crystal  space group  functional  remark  total magnetic moment [μB per formula unit]
orthorhombic Ga<sub>6</sub>Mn<sub>2</sub>Ta<sub>3</sub>  #59  DFT (PBE)  another spin order may be lower  4.27